{"formula": "Cs3BaF5", "sg": "P-6m2", "xc": "r2SCAN", "unit cell volume [Å³]": 216.6, "number of formula units Z": 1, "volume per atom [Å³]": 24.07}
{"formula": "intermetallic TiAgAl3", "sg": "P3m1", "xc": "r2SCAN", "unit cell volume [Å³]": 90.11, "number of formula units Z": 1}
{"formula": "CuSn4", "sg": "Ccce", "xc": "PET-MAD-S 1.6 (machine-learned potential)", "remark": "doubtful: it relaxed to a cell whose proportions differ from the given one's by over 8%", "unit cell volume (20 atoms) [Å³]": 498.6}
{"formula": "intermetallic Ca3Pd2Sn3", "sg": "C2/m", "xc": "PET-OMAD-S (machine-learned potential)", "unit cell volume [Å³]": 387.0, "number of formula units Z": 2}
{"formula": "titanium iron antimonide (Ti16Fe15Sb)", "sg": "Fm-3m", "xc": "r2SCAN", "unit cell volume [Å³]": 1789, "number of formula units Z": 4, "volume per atom [Å³]": 13.98}
{"formula": "Ga1 P1 Sb1 Y1", "sg": "Pmm2", "xc": "PET-OMAD-S (machine-learned potential)", "unit cell volume [Å³]": 115.5, "number of formula units Z": 1, "volume per atom [Å³]": 28.86}
{"formula": "Cu2AlB2", "sg": "Cmmm", "xc": "SevenNet-l3i5 (machine-learned potential)", "unit cell volume [Å³]": 104.1, "number of atoms in the cell": 10}
{"formula": "zinc telluride (ZnTe)", "sg": "P6_3/mmc", "xc": "TM", "unit cell volume [Å³]": 91.11, "number of formula units Z": 2}